crystal; symmetry; method; result
Cd2SeTe; R3m; r2SCAN; "volume of the conventional unit cell (hexagonal axes) 384.1 Å³; number of formula units Z 3"
cubic TiSrO3; Pm-3m; PW91; "volume of the conventional unit cell (5 atoms) 60.78 Å³; volume per atom 12.16 Å³"
Mo2ReS4Se2; Cm; r2SCAN+D3(BJ); volume of the conventional unit cell (18 atoms) 338.0 Å³
triclinic ZrPbAg2Cl8; P-1; r2SCAN+rVV10; volume of the conventional unit cell (Z = 1) 310.6 Å³
orthorhombic SnZr2GeO8; Cmmm; rSCAN; "volume of the conventional unit cell 282.7 Å³; number of atoms in the cell 24"
tetragonal MgSr2TeO6; -; r2SCAN; "volume of the conventional unit cell 247.8 Å³; number of formula units Z 2"
tetragonal AuCs5SOSe; P4mm; r2SCAN; "volume of the conventional unit cell 396.1 Å³; number of formula units Z 1"
Si2Se3Cl2; Imm2; r2SCAN+D4; "volume of the conventional unit cell 376.2 Å³; number of formula units Z 2"
rhombohedral Mo2WV2; R-3m; PBEsol; "volume of the conventional unit cell (hexagonal axes) 215.7 Å³; number of formula units Z 3"
mixed-valence perovskite AuCsBr3; -; PBE0; "volume of the conventional unit cell 742.6 Å³; number of formula units Z 4"
monoclinic Bi2GaInS2; Cm; LDA; "volume of the conventional unit cell 322.8 Å³; number of atoms in the cell 12"
BaSnN2; R-3m; r2SCAN+rVV10; volume of the conventional unit cell (hexagonal axes, Z = 3) 189.0 Å³
rhombohedral AlCoO3; R32; r2SCAN+U; volume of the conventional unit cell (hexagonal axes, 30 atoms) 255.0 Å³
cubic V2TiO7; Pa-3; HSE06; "volume of the conventional unit cell 624.4 Å³; number of atoms in the cell 40"
2H-WSe2; -; HSE06+D3; volume of the conventional unit cell (6 atoms) 121.3 Å³
tetragonal Al2Co2RuFeTi2; P-4m2; r2SCAN; volume of the conventional unit cell (8 atoms) 99.73 Å³
TiRhCu2; I4/mmm; r2SCAN; "volume of the conventional unit cell 103.8 Å³; number of atoms in the cell 8"
monoclinic PuYSr2O6; P2_1/c; r2SCAN; "volume of the conventional unit cell 303.6 Å³; number of formula units Z 2"
trigonal WNbSi2C4; P3m1; MACE-MPA-0 (machine-learned potential); volume of the conventional unit cell (Z = 1) 95.15 Å³
LiTaH4; I41/amd; r2SCAN; "volume of the conventional unit cell (24 atoms) 177.4 Å³; volume per atom 7.390 Å³"
tetragonal FeNb2; P4/mmm; r2SCAN; volume of the conventional unit cell (Z = 2) 95.34 Å³
C40 CrSi2; P6_222; r2SCANh; volume of the conventional unit cell (Z = 3) 102.9 Å³
rhombohedral TaLiO2; R-3m; r2SCAN+rVV10; volume of the conventional unit cell (hexagonal axes, Z = 3) 112.0 Å³
Cs2LiUCl6; Fm-3m; r2SCAN+U; "volume of the conventional unit cell 1224 Å³; number of formula units Z 4"